Calculated properties

crystal & symmetry & case & method & remark & result \\
\hline
Rh5Pt & P4/mmm & at the lattice parameters of Pd5Pt & HSE & doubtful: it relaxed to a cell whose proportions differ from the given one's by over 8% & wavenumber of the lowest-lying optical phonon at the Brillouin zone centre (negative if imaginary) 79.69 1/cm \\
MgPtSe2 & Immm & - & r2SCAN+rVV10 & - & C44 11.5 GPa; C55 25.0 GPa; C66 20.8 GPa \\
BaCuSF & P4/nmm & - & r²SCAN & - & average QTAIM atomic volume of Ba 23.6 Å³; average QTAIM atomic volume of Cu 13.1 Å³; average QTAIM atomic volume of S 24.8 Å³; average QTAIM atomic volume of F 14.4 Å³ \\
La3CoC4 & C2/m & - & r²SCAN & - & C11 253 GPa; C12 42.9 GPa; C13 80.0 GPa; C22 159 GPa; C23 66.1 GPa; C33 129 GPa \\
PbInBr2Cl & Cmcm & - & r2SCAN shifted to the HSE06 gap+SOC & - & real part of the refractive index for E ∥ a at 589 nm 2.67; refractive index along the b axis at 589 nm 2.53; refractive index along the c axis at 589 nm 2.42 \\
Ta3B4 & Immm & - & HSE03+SOC & - & calculated bandgap energy 0.00 eV \\
W5N6 & P63/mcm & - & Boltzmann equation in r2SCAN+rVV10 & - & off-diagonal share of the lattice thermal conductivity at room temperature from r2SCAN Boltzmann transport 1.10 %; mean relative phonon linewidth at room temperature (BTE, r2SCAN) 0.24 % \\
Ti4CN3 & P2/c & (10-1) surface, ending in Ti4CN3 over Ti4CN3 & r²SCAN & - & direction-averaged surface stress (tensile positive) 3.9 N/m \\
LiCl·H2O & Cmcm & N_O center & r2SCAN with HSE06 band edges & further charges may be stable & ZPL (e⁻ capture at q = 0) 3.61 eV; relaxation energy for electron capture in charge state 0 1.26 eV; average phonon energy ⟨ħω⟩ for electron trapping at a defect of charge 0 80 meV; HR factor S, lower limit (e⁻ capture, charge state 0) 15.8; classical electron capture barrier for charge state 0 1.09 eV; free-to-bound emission peak (radiative electron capture, initial q = 0) 2.35 eV \\
Nb2WVS8 & Pmm2 & neutral vanadium antisite on the niobium site (site 2 of 2), 24 atoms/cell & GGA-PBEsol & - & density of states within about 0.4 eV of the Fermi energy 0.582 states/eV per atom; electron spin polarization in an energy window around E_F -1.33 %; total magnetic moment per cell 1.429 Bohr magnetons; highest spin moment of any atom 0.820 Bohr magnetons \\
Sc2Rh5B2Sb & P4/mbm & - & r²SCAN & - & calculated bandgap energy 0.00 eV \\
CuGaGeSiAs2P2 & P1 & - & HSE & - & enthalpy of formation -0.24 eV atom⁻¹ \\
Na2Pb2(CO3)3 & Amm2 & - & r²SCAN & - & enthalpy of formation -1.64 eV atom⁻¹ \\
La4RuRh2 & C2/m & - & r²SCAN & - & C11 69.1 GPa; C12 50.2 GPa; C13 43.9 GPa; C22 127 GPa; C23 57.8 GPa; C33 82.3 GPa \\
Mg2SiO4 & Cmc21 & Al_Si center & r2SCAN with HSE06 band edges & further charges may be stable & charge-state transition level (0/1−) referenced to the VBM 1.53 eV; charge-state transition level (0/1−) under the CBM 5.21 eV \\
Y3WC3 & Cmcm & - & r²SCAN & - & J_s 0.048 T; spin polarisation P(E_F) 18 % \\
Sr3Ag3Au2 & Cmcm & - & r²SCAN & - & C11 65.9 GPa; C12 26.3 GPa; C13 36.3 GPa; C22 55.5 GPa; C23 22.8 GPa; C33 54.9 GPa \\
Nd3AlTe6 & Cmc21 & - & r²SCAN & - & r2SCAN electron-phonon coupling constant λ at a doping of 0.1 electrons per atom 0.36; r2SCAN logarithmically averaged phonon energy ħω_log with 0.1 added electrons per atom 9.3 meV; superconducting critical temperature T_c at an electron doping of 0.1 per atom (anisotropic theory, r2SCAN) 0.2 K; r2SCAN superconducting transition temperature at a doping of 0.1 electrons per atom 0.2 K \\
orthorhombic TcP3(100) on cubic InAs(100) & - & - & r2SCAN+rVV10 with HSE06 band edges & - & valence band offset of TcP3 with respect to InAs -0.177 eV; conduction band offset of TcP3 with respect to InAs 0.482 eV \\
MgInGaSe4 & I-4 & - & r2SCAN+rVV10 shifted to the HSE06 gap & - & ordinary index n_o at 589 nm (E ⊥ c) 2.69; refractive index along the c axis at 589 nm 2.67 \\
PrH2 & Fm-3m & - & r²SCAN & - & nearest-neighbour Pr–H distance 2.41 angstrom \\
ZnSiCl6 & R-3 & - & DFT-LDA & doubtful: it includes the strain energy of another functional's geometry & enthalpy of formation -1.26 eV atom⁻¹ \\
SiO2 & C2/m & - & r²SCAN & - & m_h* along c 5.1 m0; m_h* (∥ b) 23 m0; m_h* normal to the bc plane 39 m0 \\
Na2BaUF8 & P1 & - & r2SCAN+U & - & calculated minimum direct band gap 1.88 eV; calculated SOC-corrected band gap 1.76 eV \\
HfNi4Au & F-43m & - & TM & - & enthalpy of formation -0.45 eV atom⁻¹ \\
BaZnOS & Pca21 & (100) facet, film thickness 12.5 Å & HSE & - & calculated smallest direct gap 3.152 eV \\
Ni2MnGa & I4/mmm & (112) facet, terminated by Ni2MnGa over Ni2MnGa & r²SCAN & - & workfunction 4.69 eV \\
La2AlFeO6 & R-3m & 2 + 2 superlattice & vdW-DF2 & doubtful: it includes the strain energy of another functional's geometry & enthalpy of formation -3.12 eV atom⁻¹ \\
Sc3MgRh4 & Im-3m & - & r²SCAN & - & volume per atom 16.0 Å³ per atom \\
YAsO3 & R3m & - & r²SCAN & - & C11 153 GPa; C12 101 GPa; C13 53.2 GPa; C33 62.9 GPa; C44 20.0 GPa; C14 8.1 GPa \\
Sc8FeGa3 & P63mc & - & r²SCAN & metallic, and in good metals electrons carry most of the heat & bulk-to-shear modulus ratio 1.73; longitudinal elastic wave velocity (v_l) 5.39 km s⁻¹; v_t 3.08 km s⁻¹; average speed of sound 3.43 km s⁻¹; θ_Debye 375 K; lower limit of lattice thermal conductivity 0.87 W m-1 K-1 \\
VCo7 & P-6m2 & - & r²SCAN & - & nearest-neighbour Co–Co distance 2.45 angstrom; nearest-neighbour V–Co distance 2.49 angstrom \\